Calculated properties

Q: What does HSE06 give for Cs2KAt3 (P-3m1)?
A: The volume of the unit cell is 351.4 Å³ and the number of formula units Z is 1.

Task: estimate the r2SCAN+rVV10 result for HfNbB4 (Immm).
Answer: volume of the conventional unit cell (12 atoms) 114.0 Å³

Q: What does PBEsol give for TaW2Mo (Immm)?
A: The volume of the conventional unit cell (Z = 2) is 127.9 Å³ and the volume per atom is 15.99 Å³.

Task: estimate the HSE06 result for Mn3Pb (P63/mmc) (remark: doubtful).
Answer: cell volume (8 atoms) 157.9 Å³

Task: estimate the HSE06 result for Au2CuPSe4 (I-4).
Answer: volume of the unit cell (Z = 2) 368.8 Å³

Q: What does r2SCAN give for MnAl31O47F (P1)?
A: The volume of the conventional unit cell is 672.8 Å³ and the number of formula units Z is 1.

Task: estimate the r2SCAN result for Li3PSe4 (P-43m).
Answer: unit cell volume 243.9 Å³, number of formula units Z 1 and volume per atom 30.49 Å³

Task: estimate the r2SCAN+rVV10 result for Yb2Se3 (Fddd).
Answer: unit-cell volume (80 atoms) 2198 Å³

Q: What does r2SCAN+D3(BJ) give for LiAlO2 (I-42d)?
A: The unit cell volume (Z = 4) is 158.6 Å³.

Q: What does PET-OMAD-S (machine-learned potential) give for BaAl2S4 (I422)?
A: The cell volume is 347.9 Å³ and the number of formula units Z is 2.

Task: estimate the rev-vdW-DF2 result for LaAl2Ge2 (P-3m1).
Answer: unit-cell volume (Z = 1) 115.2 Å³ and volume per atom 23.04 Å³

Q: What does LDA give for SrZrN2 (R-3m)?
A: The cell volume (hexagonal axes) is 168.3 Å³, the number of formula units Z is 3 and the volume per atom is 14.02 Å³.

Q: What does rVV10 give for Zr2S3Se (Pm)?
A: The cell volume V is 143.3 Å³, the number of formula units Z is 1 and the volume per atom is 23.88 Å³.

Q: What does PBEsol give for Ta2ReOs (Fm-3m)?
A: The unit cell volume is 253.0 Å³, the number of atoms in the cell is 16 and the volume per atom is 15.81 Å³.

Q: What does r2SCAN give for CaPdAlGe (R3m)?
A: The cell volume V (hexagonal axes) is 250.3 Å³ and the number of atoms in the cell is 12.

Q: What does LDA give for K2CdSe2O6 (R-3m)?
A: The cell volume V (hexagonal axes) is 503.7 Å³, the number of atoms in the cell is 33 and the volume per atom is 15.26 Å³.

Task: estimate the PBEsol result for WV3P4 (Pm).
Answer: cell volume V 106.3 Å³ and number of atoms in the cell 8

Task: estimate the PBE result for CrMoO6 (P4/mmm).
Answer: volume of the unit cell (Z = 1) 104.5 Å³

Q: What does HSE06 give for LaAl (Cmcm)?
A: The unit cell volume is 425.6 Å³, the number of atoms in the cell is 16 and the volume per atom is 26.60 Å³.

Task: estimate the PBEsol result for Ti2VPtN (P4/mmm).
Answer: cell volume 64.31 Å³ and number of atoms in the cell 5

Q: What does LDA give for Cd3In3Bi3SeS2 (Cm)?
A: The unit cell volume is 741.7 Å³, the number of formula units Z is 2 and the volume per atom is 30.90 Å³.

Task: estimate the LDA result for Ga3AlSbP3 (Pm).
Answer: unit cell volume 174.5 Å³, number of formula units Z 1 and volume per atom 21.81 Å³

Q: What does PBEsol give for Ti2IrCo5 (Amm2)?
A: The unit cell volume is 186.1 Å³ and the number of atoms in the cell is 16.

Q: What does PBEsol give for HfZrSe4 (Cmmm)?
A: The unit-cell volume is 306.9 Å³ and the number of formula units Z is 2.